Calculated properties

Calculations on interstitial Cl in monoclinic MgMo2O7 (space group P21/c, #14) with r2SCAN, against HSE06's band edges yield a defect's donor level, below the conduction-band bottom of 2.71 eV, a defect's acceptor level, above the valence-band top of 2.44 eV and a defect's deepest level, from the nearer band edge of 2.44 eV.
With r2SCAN+rVV10, against HSE06's band edges, we obtain for interstitial H in trigonal GeSi7C8 (space group P3m1, #156) a defect's donor level, below the conduction-band bottom of 1.39 eV, a defect's acceptor level, above the valence-band top of 1.47 eV and a defect's deepest level, from the nearer band edge of 1.39 eV.
Calculations on interstitial F in trigonal Mg2ZnO3 (space group P-3m1, #164) with r2SCAN, against HSE06's band edges yield a defect's donor level, below the conduction-band bottom of 2.28 eV, a defect's acceptor level, above the valence-band top of 2.69 eV and a defect's deepest level, from the nearer band edge of 2.28 eV.
Calculations on a Te-on-I substitution in orthorhombic Li2CuI3 (space group Cmc21, #36) with r2SCAN, against HSE06's band edges yield a defect's donor level, below the conduction-band bottom of 4.00 eV, a defect's acceptor level, above the valence-band top of 1.61 eV, a defect's deepest level, from the nearer band edge of 1.61 eV, a peak energy of the acceptor's emission of 2.21 eV and a defect's classical barrier to capture of 4.04 eV.